First-principles data

1. Sr2Pd12P7 in P-3: r2SCAN width of the energy range where the principal components of Re ε differ in sign 0.00 eV, average interband ε₂ between 800 and 2500 nm 37